First-principles data

With r2SCAN+SOC, we obtain for orthorhombic ordered CaMgSn0.5Ge0.5 (Imma, no. 74) an energy of mixing ΔE_mix (reference states: CaMgSn and CaMgGe, both in space group P4/nmm) of 14.52 meV/atom.